We ran r²SCAN on NiRh [C2/m, #12] and found that its formation energy relative to the convex hull is 33 meV atom⁻¹, its cohesive energy per atom is 5.01 eV per atom, its DOS(EF) is 1.21 per eV per atom, its unenhanced Sommerfeld coefficient γ is 5.70 mJ/(mol K²) and its ρ is 10.81 g/cm3.
When AuNbTi2 [P4/mmm, #123] is calculated with r²SCAN, the formation energy relative to the convex hull is 54 meV atom⁻¹, the cohesive energy per atom is 5.08 eV per atom, the DOS(EF) is 1.00 per eV per atom, the unenhanced Sommerfeld coefficient γ is 9.44 mJ/(mol K²), the ρ is 9.42 g/cm3 and the formation energy with SOC is -0.299 eV per atom.